{"formula": "RbBr (rubidium bromide)", "sg": "R3m, no. 160", "case": "at the lattice parameters of RbCl", "experiment": "unstrained RbBr (Fm-3m): refractive index 1.553 (single crystal, at 589 nm, 298 K)", "xc": "HSE06+BSE", "binding energy of the lowest direct exciton [eV]": 0.713, "energy of the lowest bright exciton [eV]": 4.870, "refractive index at 589 nm with excitons": 1.813}
{"formula": "H3OCl", "sg": "R3m", "xc": "HSE06+BSE", "binding energy of the lowest direct exciton [eV]": 0.911, "energy of the lowest bright exciton [eV]": 5.942, "refractive index at 589 nm with excitons": 1.669}
{"formula": "SrHOCl", "sg": "P3m1, no. 156", "xc": "HSE06+BSE", "binding energy of the lowest direct exciton [eV]": 0.805, "energy of the lowest bright exciton [eV]": 5.519, "refractive index at 589 nm with excitons": 1.795}
{"formula": "Li6PO5I", "sg": "F-43m", "case": "+1% biaxial strain in the (001) plane", "xc": "G0W0+BSE", "binding energy of the lowest direct exciton [eV]": 0.750, "energy of the lowest bright exciton [eV]": 7.582, "refractive index at 589 nm with excitons": 1.758}
{"formula": "HCl", "sg": "Pnma, no. 62", "case": "at 3 GPa", "xc": "HSE06+BSE", "binding energy of the lowest direct exciton [eV]": 1.350, "refractive index at 589 nm with excitons": 1.847}
{"formula": "RbHI2", "sg": "C2/c, no. 15", "case": "at the lattice parameters of CsHI2", "xc": "HSE06+BSE", "binding energy of the lowest direct exciton [eV]": 1.376, "energy of the lowest bright exciton [eV]": 3.694, "refractive index at 589 nm with excitons": 2.026}
{"formula": "SrCaO4", "sg": "C2", "xc": "HSE06+BSE", "binding energy of the lowest direct exciton [eV]": 2.908, "energy of the lowest bright exciton [eV]": 4.718, "refractive index at 589 nm with excitons": 1.813}
{"formula": "CaF2 (calcium fluoride)", "sg": "Fm-3m, no. 225", "case": "-0.75% [111] uniaxial strain", "experiment": "unstrained CaF2 (Fm-3m): exciton binding energy 1 eV (single crystal, from exciton peak to conduction band bottom, spectra accuracy about 0.6 eV, X-ray emission/quantum yield spectra); unstrained CaF2 (fluorite, Fm-3m): refractive index 1.434 (visible light)", "xc": "G0W0+BSE", "binding energy of the lowest direct exciton [eV]": 1.317, "energy of the lowest bright exciton [eV]": 9.768, "refractive index at 589 nm with excitons": 1.522}